BaCuTiS3 (space group #63) | DFT-r2SCAN | mean spins with what they induce (Ti) 1 μB
Cu2CdSiSe3S (space group #8), 300 K | DFT-r2SCAN | frequency below which heat is carried in 100 nm grains (50%) 37 cm-1 | frequency below which heat is carried in 100 nm grains (90%) 76 cm-1
ZnWO4(110) surface (space group #13), O-terminated, with O beneath | DFT-r2SCAN | filled surface states above valence top 0.26 eV | tensile surface stress averaged over directions 2.0 N/m
stannite-type Cu2HgSiTe4 | DFT-HSE06 | computed least direct gap 0.88 eV | computed band gap with spin-orbit coupling 0.62 eV | computed least direct gap with spin-orbit coupling 0.66 eV
RbSrSb (space group Pnma) | r2SCAN+rVV10 | formation energy -1.0 eV per atom
Mn2FeF6 (space group #136), 300 K | r2SCAN+U | lattice thermal conductivity (a) 5.3 W/(m K) | lattice thermal conductivity (b) 5.3 W/(m K) | lattice thermal conductivity (c) 6.9 W/(m K)
YMnGeO5 (space group #2), 600 K | r2SCAN+U | cubic forces at classical thermal displacements percent of harmonic 20 | four phonon percent of heat carrying phonons scattering 21 | tunnelling percent of conductivity 31
tetradymite-type Bi2TeSe2 | r2SCAN+rVV10 | rms displacement at 298 K (Bi, c) 0.131 Å | rms displacement at 298 K (Bi, perpendicular to c) 0.112 Å | rms displacement at 298 K (Te, c) 0.110 Å | rms displacement at 298 K (Te, perpendicular to c) 0.103 Å | rms displacement at 298 K (Se, c) 0.114 Å | rms displacement at 298 K (Se, perpendicular to c) 0.113 Å
Ti3W on amorphous ZrO2 | DFT-r2SCAN (remark: a learned potential made the glass; this method failed a lab check: effective work function on HfO₂) | effective work function 3.78 eV
double perovskite Ba2MgMoO6, nitrogen substituting for oxygen (N_O) | DFT-HSE06 | transition level above valence band (+3/+2) 0.81 eV | transition level below conduction band (+3/+2) 2.65 eV | transition level above valence band (+2/-1) 1.54 eV | transition level below conduction band (+2/-1) 1.91 eV
3R delafossite YCuO2, magnesium substituting for copper (Mg_Cu), under the most favorable growth conditions for the defect | r2SCAN with HSE06 band edges | formation energy with Fermi level in mid gap 2.88 eV
Ag2GaAlS4 (space group #82) | DFT-r2SCAN | gap slope with pressure 47.3 meV/GPa | computed gap slope with log volume -3.28 eV | computed least direct gap slope with log volume -3.28 eV | hydrostatic bulk modulus 69.3 GPa
zircon (ZrSiO4), hydrogen at an interstitial site adjacent to yttrium substituting for zirconium (H_i–Y_Zr) | DFT-HSE06 (remark: shallow levels aren't counted) | highest stable charge 0 e | lowest stable charge -2 e
ζ-Fe2N | DFT-PBEsol | density 7.80 g/cm³ | energy above competing phases 22 meV/atom | states at Fermi level 0.86 per eV per atom [expt.: Fe2N (phase not stated): density 7.08 g/cm³ (X-ray density)]
Fe4CoPtSi2 (space group #115) | DFT-r2SCAN | formation energy -0.3 eV per atom
Ca2CuAl4Ge2 (space group #139) | DFT-r2SCAN | permittivity at 633 nm (ε1) 15 | permittivity at 633 nm (ε2) 19